Simulation summary

Formula; Symmetry; Case; Theory; MLIP adsorption energy E_ads of O at the MLIP-relaxed geometry [eV]; Adsorption energy E_ads of OH (structure optimized and energy computed with a machine-learning interatomic potential) [eV]; ΔE_ads(O) − ΔE_ads(OH) (MLIP energies, MLIP-relaxed geometry) [eV]
Pd8AuBi; P4/m; (121) surface; PET-MAD, on a structure that it relaxed and DFT didn't; 1.22; 0.30; 0.92
(111)-oriented cubic BiAuPd6 surface; Fm-3m; -; PET-MAD, on a structure that it relaxed and DFT didn't; 1.50; 0.49; 1.01